formula  symmetry  method  colour CIELAB (L*)  colour CIELAB (a*)  colour CIELAB (b*)  colour CIELAB (C*)
Au3PtCa4  Pmm2, #25  r2SCAN  72  0.00  -1  1